Simulation summary

## WCrPt14 (P4/mmm)
r²SCAN results
magnetic moment: 0.00 μ_B/atom

## TiMo2Sb (Ama2)
GGA-PBEsol results
min. optical phonon freq. at Γ (imag. as negative): 111.8 cm-1
EPC constant λ: 0.480
electronic MFP λe (T = 300 K): 4.155 nm

## GaInLiI3 (P21/m, monoclinic)
r2SCAN+rVV10 results
E_form: -0.68 eV per atom

## PdCrBaAs2 (I-4m2, tetragonal)
r²SCAN results
Drude plasma energy ħΩ_p: 2.46 eV
RMS Fermi velocity: 2.94 ×10⁵ m/s
bulk resistivity × electron mean free path: 26.2 ×10⁻¹⁶ Ω m²
min. plasma freq.: 0.55 eV
Drude plasma energy (maximum over directions): 2.98 eV
ρ0λ along the best axis: 17.8 ×10⁻¹⁶ Ω m²

## PbBa2F6 (Immm, orthorhombic)
HSE results
E_form: -3.49 eV per atom

## Cu2GeSe3(010)/GaP(110) stack
r2SCAN+rVV10 results
W_sep: 1.61 J m⁻²
smallest cross-interface atomic separation: 2.20 Å
interfacial dipole shift: 0.29 eV

## Cu2Pd8Mg (C2/m, monoclinic)
r²SCAN results
bare Drude plasma energy: 4.03 eV
minimum principal-axis bare plasma energy ħω_p,min: 3.33 eV
lowest volume plasmon energy Ep: 7.34 eV
−Re(ε)/Im(ε) at a wavelength of 633 nm: 0.56
opaque-surface solar absorptance α_sol: 32 %
daylight transmittance of a 10 nm film: 24 %

## GaNb10Ge (C2/m, monoclinic)
WC results
N(E) within ~0.4 eV of EF: 0.886 states/eV per atom

## PtGaSe3 (P-3m1)
r2SCAN+rVV10 results
magnetic moment: 0.00 μ_B/atom

## TiRb2CsF7 (P4/mbm, tetragonal)
r²SCAN results
electric field gradient Vzz at Cs: -5.62 ×10²¹ V/m²
Cs-site field-gradient asymmetry parameter: 0.00
magnitude of e²qQ/h at the Cs site: 0.466 MHz
Cs NQR frequency ν_NQR (highest line): 0.100 MHz
electric field gradient Vzz at Rb: 0.94 ×10²¹ V/m²
Rb-site field-gradient asymmetry parameter: 0.00

## orthorhombic GeS (Pnma)
r2SCAN with spin–orbit coupling results
Seebeck coefficient at zero doping and T = 600 K: -586 μV K⁻¹
Seebeck coefficient at zero doping and T = 900 K: -390 μV K⁻¹

## ScAgSe2 (P-3m1, trigonal), As_Se defect, growth conditions giving the lowest defect formation energy
r2SCAN with HSE06 band edges results
midgap formation energy: 1.06 eV

## GaLuB2O6 (R-3, rhombohedral), under biaxial strain of +3% in the (0001) plane
r²SCAN results
computed band gap Eg: 5.29 eV

## VTi (P4/nmm, tetragonal)
r²SCAN results
nearest-neighbour V–V distance: 2.66 Å
dNN(Ti–V): 2.73 Å

## wolframite-type GaTaO4 (P2/c), Ta on Ga's site
DD-RSH-CAM results
(+2/+1) charge transition level above the VBM: 5.00 eV
(+2/+1) charge transition level below the CBM: 1.35 eV
(+1/0) charge transition level above the VBM: 5.53 eV
(+1/0) charge transition level below the CBM: 0.82 eV
(0/-1) charge transition level above the VBM: 5.79 eV
(0/-1) charge transition level below the CBM: 0.56 eV

## Ta2Ca3O8 (C2/c, monoclinic)
r²SCAN results
dNN(Ta–O): 1.90 Å
dNN(Ca–O): 2.20 Å

## MgCa2Si2 (C2/m, monoclinic)
r²SCAN results
Drude plasma energy ħΩ_p: 1.15 eV
RMS Fermi velocity: 2.44 ×10⁵ m/s
bulk resistivity × electron mean free path: 103 ×10⁻¹⁶ Ω m²
min. plasma freq.: 0.85 eV
Drude plasma energy (maximum over directions): 1.27 eV
ρ0λ along the best axis: 89.4 ×10⁻¹⁶ Ω m²

## AgPd4Y (F-43m, cubic)
WC results
volume: 17.2 Å^3/atom

## MnZnSe2 (P3m1, trigonal)
r²SCAN results
splitting between the top valence band and the next same-spin band: 0.06 eV

## Ga6Se5S4 (Pmmn, orthorhombic)
HSE06+D3 results
computed minimum direct band gap: 2.08 eV
computed band gap including spin-orbit coupling: 1.83 eV
crystal density: 4.49 g cm⁻³
ΔE vs. competing phases: 52 meV atom⁻¹

## Co2Fe3V (C2/m, monoclinic)
r²SCAN results
V 3d partial density of states at the Fermi level per eV per V atom: 1.15
Fe 3d partial density of states at the Fermi level per eV per Fe atom: 0.34
Co 3d partial density of states at the Fermi level per eV per Co atom: 0.41

## TiBi3Tl3Se8 (R-3m, rhombohedral)
r2SCAN+rVV10 results
dNN(Ti–Se): 2.62 Å
dNN(Bi–Se): 2.92 Å
dNN(Tl–Se): 3.19 Å

## CoY5Sb2 (Pnma, orthorhombic)
r2SCAN+rVV10 results
bulk modulus B: 64 GPa

## In6WO12 (R-3)
HSE results
computed minimum direct band gap: 3.78 eV
crystal density: 7.58 g cm⁻³
ΔE vs. competing phases: 30 meV atom⁻¹